Computed values

barium metaniobate (Pbam) was studied in r²SCAN, where its cell volume V equals 250.1 Å³ and its number of formula units Z equals 2.
ordered Nb₂Te₀.₇₅Se₀.₂₅ (I4mm) was studied in r²SCAN+D3(BJ), where its cell volume V (24 atoms) equals 501.7 Å³.